With r²SCAN+rVV10 with HSE06 band edges, we obtain for a vacancy on the Cu sublattice (VCu) in C14H8Cu2N6O in No. 15 (equilibrated with the crystal's decomposition phases) (remark: further charges may be stable) an E_form at the VBM (q = -1) of 3.41 eV.
Calculations on H at an interstitial site (H(i)) in strontium thioindate in No. 70 (growth conditions giving the lowest defect formation energy) with r²SCAN+rVV10 with HSE06 band edges yield an E_form at the VBM (q = +1) of -0.38 eV and an E_form at the VBM (q = -1) of 4.01 eV.
Calculations on a Cl dopant on an O site (ClO) in cristobalite-type boron arsenate (growth conditions giving the lowest defect formation energy) with r²SCAN with HSE06 band edges yield an E_form at the VBM (q = +1) of -0.82 eV, an E_form at the VBM (q = 0) of 3.64 eV and an E_form at the VBM (q = -1) of 7.66 eV.
Calculations on V on Si's site in SiP2O7 in P63/m (in the growth that favours it most) with r²SCAN with HSE06 band edges yield an E_form at the VBM (q = -1) of 4.53 eV, an E_form at the VBM (q = -2) of 11.38 eV and an E_form at the VBM (q = -3) of 19.19 eV.